Computed values

[r²SCAN, intrinsic part, bands filled at 300 K] Hf3Ge2 (P4/mbm): spin-Hall conductivity (SHC) at the r²SCAN level = -304 ħ/e S/cm, r2SCAN spin Hall conductivity with spin polarization parallel to the spin current = 42 ħ/e S/cm